1. PtHo7I12 (R-3), (31-42) face, Ho termination above Ho5PtI12, from the bulk band edges: r2SCAN+rVV10 (remark: 4f levels left out) VBM depth below vacuum 3.40 eV
2. cubic CuI(111)A covered by Ti(0001), coincidence cell 2: r2SCAN+rVV10 (remark: this method failed a lab check: work of separation) ideal work of separation 1.92 J/m^2
3. ReCuBa2O6 (R-3m): r²SCAN m* of holes parallel to the (001) plane 1.8 m_e, c-axis hole effective mass 6.3 m_e
4. IrK4O6 (R-3c): r²SCAN energy above the convex hull 20 meV per atom, cohesive energy E_c 3.78 eV atom⁻¹, density 3.96 g cm⁻³, SOC-corrected formation energy -1.287 eV atom⁻¹
5. MoAmEu2O6 (P-1): HSE06 calculated E_g (one spin channel) 4.78 eV
6. ZnMgLi2K2Te4 (Cm): LDA conduction-band effective mass 0.16 m_e
7. C8H8O4F2 (P-1): r2SCAN+rVV10 bulk modulus divided by modulus of rigidity 1.94, longitudinal elastic wave velocity (v_l) 4.05 km/s, shear sound velocity 2.24 km/s, average elastic wave velocity v_m 2.49 km/s, θ_Debye 358 K, κ_L,min 1.1 W/(m·K)
8. CuCaP (P63/mmc), Co(Cu) defect, under the most favorable growth conditions for the defect: r2SCAN with HSE06 band edges (remark: further charges may be stable) formation energy for E_F in the middle of the band gap 0.49 eV